Calculated properties

With r2SCAN, we obtain for orthorhombic Ca₃RhAu₂ [#62] a states at Fermi level with spin-orbit coupling of 0.48 per eV per atom.
Calculations on trigonal Ti₄Al₂CO [#164] with r2SCAN yield an elastic constant (C11) of 299 GPa, an elastic constant (C12) of 64.7 GPa, an elastic constant (C13) of 96.4 GPa, an elastic constant (C33) of 281 GPa, an elastic constant (C44) of 117 GPa and an elastic constant (C14) of 10.5 GPa.
With r2SCAN, we obtain for monoclinic Pt₃Cu₄Au₂ [#12] a permittivity at 633 nm (ε1) of -11 and a permittivity at 633 nm (ε2) of 20.
With r2SCAN, we obtain for orthorhombic Th₃SnC [#63] a states at the Fermi level per eV per atom of its element (Th 6d) of 0.76, a states at the Fermi level per eV per atom of its element (Th 5f) of 0.22, a states at the Fermi level per eV per atom of its element (Sn 5s) of 0.027, a states at the Fermi level per eV per atom of its element (Sn 5p) of 0.31 and a states at the Fermi level per eV per atom of its element (C 2p) of 0.099.